DFT results

At the r²SCAN+SOC level, CuMn(SeO4)2 in C2/m shows an orbital moments (spins along [0.03 −0.11 1], Cu) of 0.031 μB and an orbital moments (spins along [0.02 1 0.09], Cu) of 0.030 μB. According to DFT-PBEsol, Cu3AsS4 in P-43m, #215 has a density of states within about 0.4 eV of the Fermi level of 0.370 states/eV per atom. At the DFT-PBEsol level, Sr2SiCN4 in C2/m, #12 (-2.4% (001) biaxial strain) shows a hole mass (harmonic mean over directions) of 1.169 m_e, an energy relative to the unstrained cell of 4.565 meV/atom and a mean in-plane stress, positive in tension of -1.479 GPa. According to r²SCAN+rVV10, an Al (111) coating on SnO2 (110) (remark: this method failed its lab check) has a work of separation of 1.86 J/m², a work of adhesion (at most twice the metal's surface energy) of 1.86 J/m² and a contact angle of 36 degrees.